crystal & space group & theory & volume of the conventional unit cell [Å³] & number of atoms in the cell \\
\hline
triclinic Cd2Hg2Te3S & P1 & PET-OMAD-S (machine-learned potential) & 254.8 & 8 \\